Simulation summary

We ran r2SCAN+rVV10 on Rb2Sm2US6 (C2/m, No. 12) and found that its non-4f contribution to the total magnetic moment is 0.00 μB per formula unit. We ran r2SCAN+rVV10 on Cs2Tm2USe6 (C2/m, No. 12) and found that its non-4f contribution to the total magnetic moment is 0.00 μB per formula unit.